First-principles data

Calculations on CdBe3S2Se2 (space group P3m1) with PET-OMAD-S (machine-learned potential) yield a unit-cell volume (8 atoms) of 143.7 Å³ and a volume per atom of 17.96 Å³.

Calculations on MnCo4Pd (space group P3m1) with GGA-PBEsol (remark: doubtful) yield a unit-cell volume (6 atoms) of 66.66 Å³ and a volume per atom of 11.11 Å³.

With rVV10, we obtain for MoS8Ta2W (space group P1) a unit-cell volume (12 atoms) of 229.9 Å³.

With r²SCAN, we obtain for AmBiO6Ra2 (space group C2/m) a unit-cell volume (Z = 2) of 346.2 Å³.

With GGA-PBEsol, we obtain for Ga3PSb2 (space group I-4m2) a unit-cell volume of 305.6 Å³ and a number of atoms in the cell of 12.

With r²SCAN, we obtain for AsB4P3 (space group P6_3mc) a unit-cell volume (Z = 2) of 193.9 Å³.

With GGA-PBEsol, we obtain for GeHf2Ni4Si3Ti2 (space group Cm) a unit-cell volume of 359.1 Å³ and a number of formula units Z of 2.

Calculations on Fe4CoNi5 (space group P4/mmm) with GGA-PBEsol yield a unit-cell volume of 106.6 Å³ and a number of atoms in the cell of 10.

With r²SCAN, we obtain for Bi2O5 (space group C2/c) a unit-cell volume of 379.2 Å³ and a number of atoms in the cell of 28.

With r²SCAN, we obtain for ScZr4Ti3Fe16 (space group P3m1) a unit-cell volume (Z = 1) of 343.9 Å³.

Calculations on FeCu2Al4 (space group Fmmm) with GGA-PBEsol yield a unit-cell volume (Z = 4) of 383.2 Å³.

With GGA-PBE, we obtain for CeNi2 (space group Imma) a unit-cell volume (12 atoms) of 206.5 Å³.

Calculations on CuDyPtSc (space group Pmc2_1) with r²SCAN yield a unit-cell volume of 159.0 Å³ and a number of formula units Z of 2.

Calculations on F4GaHg (space group P2_1/c) with r²SCAN yield a unit-cell volume of 368.9 Å³ and a number of atoms in the cell of 24.

Calculations on OP2Ti6 (space group C2/m) with WC yield a unit-cell volume (Z = 2) of 244.4 Å³.

With vdW-DF3-opt1, we obtain for AsGa (space group P6_3/mmc) a unit-cell volume (Z = 2) of 76.11 Å³.

Calculations on Pt8Ti (space group I4/mmm) with r2SCAN-L yield a unit-cell volume (18 atoms) of 279.4 Å³.

With DFT-LDA, we obtain for C5Ti8 (space group R-3m) a unit-cell volume (hexagonal axes, Z = 3) of 458.5 Å³.

With r²SCAN, we obtain for RhSi2 (space group Fm-3m) a unit-cell volume of 179.5 Å³, a number of atoms in the cell of 12 and a volume per atom of 14.95 Å³.

Calculations on Ir2SnTe (space group P-6m2) with r²SCAN yield a unit-cell volume (4 atoms) of 78.96 Å³.

With r²SCAN, we obtain for Pt2Sn7Sr3 (space group Cmmm) a unit-cell volume of 648.0 Å³ and a number of atoms in the cell of 24.

Calculations on Ru2Si3 (space group I4/mmm) with HSE yield a unit-cell volume of 128.4 Å³ and a number of formula units Z of 2.

Calculations on MnMo2O4 (space group I4_1/amd) with r2SCAN+U+rVV10 yield a unit-cell volume of 348.6 Å³, a number of formula units Z of 4 and a volume per atom of 12.45 Å³.

Calculations on Li2NbOsO6 (space group R-3) with MACE-MPA-0 (machine-learned potential) yield a unit-cell volume (hexagonal axes, 30 atoms) of 324.8 Å³.